| crystal | space group | method | result |
|---|---|---|---|
| La4Co2Ni | I-42d | DFT-r2SCAN | mean La Bader volume 24.4 Å3; mean Co Bader volume 23.5 Å3; mean Ni Bader volume 23.9 Å3 |
| Ti$_4$CuZnC$_2$ | P$\bar{6}$m2, #187 | DFT-r2SCAN | mean Ti Bader volume 9.9 Å3; mean Cu Bader volume 19.7 Å3; mean Zn Bader volume 21.4 Å3; mean C Bader volume 12.8 Å3 |